Calculations on C14H17ClN2 (P-1, #2) with r²SCAN+rVV10 yield a unit cell volume of 605.9 Å³ and a number of atoms in the cell of 68.

With AM05, we obtain for BaAg2HfSe3S (P1, #1) a volume of the unit cell of 215.1 Å³ and a number of formula units Z of 1.